Calculated properties

Formula & Symmetry & Method & Offset of the lowest direct gap above the band gap computed with DD-r²SCANH [eV] \\
\hline
TiO(SO$_4$) & Pnma & DD-r²SCANH & 0.00 \\
GaO & Pnnm & DD-r²SCANH with spin-orbit coupling & 0.01 \\
Mg$_3$In$_2$S$_6$ & C2/m & DD-r²SCANH with spin-orbit coupling & 0.36 \\
ScAlF$_6$ & P312 & DD-r²SCANH & 0.04 \\
LiHgAsS4 & I-4 & DD-r²SCANH with spin-orbit coupling & 0.02 \\
MgB$_2$O$_4$ & C2/c & DD-r²SCANH & 0.24 \\
ZnAlReO$_3$N & P$\bar{4}$m2 & DD-r²SCANH with spin-orbit coupling & 0.05 \\
CdZnBeSe3 & C2221 & DD-r²SCANH with spin-orbit coupling & 0.00 \\
Sr2PdO3 & Immm & DD-r²SCANH with spin-orbit coupling & 0.30 \\